DFT results

SbS2 in C2 was studied in PET-OMat-S+D3(BJ) (machine-learned potential), where its unit cell volume equals 544.3 Å³ and its number of formula units Z equals 8.

AgRu2Al3In in Amm2 was studied in r2SCAN, where its unit cell volume equals 433.0 Å³ and its number of atoms in the cell equals 28.

MnGeTe3 in R-3 was studied in r2SCAN, where its unit cell volume (hexagonal axes, 30 atoms) equals 892.2 Å³.

ScMn3Rh3P4 in P-6m2 was studied in PBEsol, where its unit cell volume equals 138.4 Å³ and its number of atoms in the cell equals 11.

NaBe2BC2 in Pnma was studied in r2SCAN, where its unit cell volume equals 248.9 Å³ and its number of formula units Z equals 4.

Within r2SCAN, InGa3As3Sb in Pm is found to have a unit cell volume of 205.9 Å³ and a number of formula units Z of 1.

Within r2SCAN+rVV10, Cs2PtI2Br4 in I4/mmm is found to have a unit cell volume of 639.0 Å³, a number of formula units Z of 2 and a volume per atom of 35.50 Å³.

GdZrO4 in P-1 was studied in r2SCAN, where its unit cell volume (Z = 8) equals 592.3 Å³.

Within PBEsol, ZnAlNO in Pca21 is found to have a unit cell volume (Z = 4) of 176.3 Å³ and a volume per atom of 11.02 Å³.

Within PBEsol, RhNiCu2Al4 in Immm is found to have a unit cell volume (32 atoms) of 405.0 Å³ and a volume per atom of 12.66 Å³.

Within PBEsol, Ir2Rh4Al3Ga3 in Pmmm is found to have a unit cell volume (12 atoms) of 160.2 Å³.

cubic Na3Sb was studied in PBEsol, where its unit cell volume equals 411.0 Å³, its number of formula units Z equals 4 and its volume per atom equals 25.69 Å³.

Within r2SCAN, Cs2HgSn3Se8 in P212121 is found to have a unit cell volume of 1983 Å³, a number of formula units Z of 4 and a volume per atom of 35.41 Å³.

Within r2SCANh, K15N16O16ClF32 in P1 is found to have a unit cell volume (Z = 1) of 1274 Å³.

Within PBEsol, Nb4GaC2As in P-6m2 is found to have a unit cell volume of 112.9 Å³, a number of atoms in the cell of 8 and a volume per atom of 14.11 Å³.

Sc4AuAg2Cd in R-3m was studied in SevenNet-0 (machine-learned potential), where its unit cell volume (hexagonal axes) equals 498.4 Å³ and its number of atoms in the cell equals 24.

HgZnTe2 in R3m was studied in r2SCAN, where its unit cell volume (hexagonal axes) equals 766.9 Å³ and its number of formula units Z equals 6.

MgTi3Ni4 in R-3m was studied in SevenNet-0 (machine-learned potential), where its unit cell volume (hexagonal axes) equals 327.6 Å³ and its number of formula units Z equals 3.

Within PBEsol, ordered In1.5Ga0.5S3 in R3 is found to have a unit cell volume (hexagonal axes) of 626.6 Å³ and a number of atoms in the cell of 30.

Within PBE, AlInPSb in Cm is found to have a unit cell volume (16 atoms) of 447.4 Å³ and a volume per atom of 27.96 Å³.

Within r2SCAN, RaB3O5Cl in P-421m is found to have a unit cell volume (Z = 2) of 289.2 Å³.

Within PET-OMAD-S (machine-learned potential), Pd3Al in I4/mmm is found to have a unit cell volume of 114.4 Å³ and a number of formula units Z of 2.

Within r2SCAN, ZrSnSe2S2 in P-4 is found to have a unit cell volume of 376.2 Å³ and a number of formula units Z of 2.

Within MACE-MPA-0 (machine-learned potential), CoPd5C2 in C2 is found to have a unit cell volume (16 atoms) of 207.0 Å³.